Calculations on trigonal Rh2Ba5O9 [P321, no. 150] with r²SCAN yield a unit cell volume of 788.2 Å³ and a number of formula units Z of 3. Calculations on rhombohedral Ni2PtGe4 [R-3m, no. 166] with r²SCAN yield a volume of the conventional unit cell (hexagonal axes) of 320.5 Å³, a number of formula units Z of 3 and a volume per atom of 15.26 Å³. With PBEsol, we obtain for trigonal Hg6SSe2Te3 [P3m1, no. 156] a volume of the conventional unit cell (Z = 1) of 372.4 Å³. Calculations on tetragonal In4Ti3 [P4/mbm, no. 127] with PBEsol yield a volume of the unit cell of 284.3 Å³, a number of atoms in the cell of 14 and a volume per atom of 20.31 Å³. Calculations on NdP3O9·3H2O [P-6] with r²SCAN yield a unit cell volume of 233.9 Å³, a number of formula units Z of 1 and a volume per atom of 10.63 Å³. Calculations on hexagonal NiDy2As2 [P63/mmc, no. 194] with r²SCAN yield a unit cell volume (Z = 2) of 204.4 Å³ and a volume per atom of 20.44 Å³. Calculations on rhombohedral Ti5Ge2C3 [R-3m, no. 166] with r²SCAN yield a volume of the conventional unit cell (hexagonal axes, Z = 3) of 380.7 Å³. With r2SCAN+rVV10, we obtain for InGeTe3 [R-3] a cell volume (hexagonal axes) of 954.6 Å³ and a number of formula units Z of 6. Calculations on hexagonal Al3OsSc3Si2 [P-62m, no. 189] with r²SCAN yield a cell volume V of 154.3 Å³ and a number of formula units Z of 1. Calculations on Zr3Ti3Ir2 [R32] with HSE06 yield a volume of the conventional unit cell (hexagonal axes) of 424.7 Å³ and a number of atoms in the cell of 24. Calculations on SrZnO2 [Pnma] with r2SCAN+rVV10 yield a cell volume (Z = 4) of 217.0 Å³. Calculations on rhombohedral Ta2TiB6 [R-3m, no. 166] with r²SCAN yield a volume of the unit cell (hexagonal axes, 27 atoms) of 251.6 Å³.